First-principles data

r2SCAN+rVV10 predicts that Sr3(OH)2F4 (space group I4/mmm, no. 139) has a volume of 13 Å³/atom.

DFT (LDA) gives Al3In (space group I4/mmm, no. 139) a volume of 18 Å³/atom.